According to r2SCAN with independent particles and HSE06's gap, where absorption reaches 1 per μm, sillenite-type Bi$_{12}$TiO$_{20}$ (geometry: r2SCAN) (remark: by direct transitions alone, 0.43 eV above the indirect gap) has a calculated optical bandgap (E$_{g}$^opt) of 3.95 eV. In the lab, it shows an optical gap of 2.9 eV (sillenite, approximate absorption edge).

At the G0W0 and the Bethe-Salpeter equation, for the lowest exciton, which may be dark or indirect level, antifluorite disodium telluride (r2SCAN+rVV10 optimized structure) shows a calculated optical bandgap (E$_{g}$^opt) of 3.76 eV.